DFT results

Q: What does r2SCAN give for a film of trivanadium silicide on beryllium telluride (110)?
A: The interfacial energy γ is 1.37 J m⁻².